First-principles data

According to DFT (PBEsol), Pb4CdSe3Te2 (space group R-3m) has a cell volume (hexagonal axes, Z = 3) of 868.1 Å³. According to r2SCAN meta-GGA, cubic Sn₃PbSe₄ (space group Pm3̄m, No. 221) has a cell volume (8 atoms) of 222.2 Å³.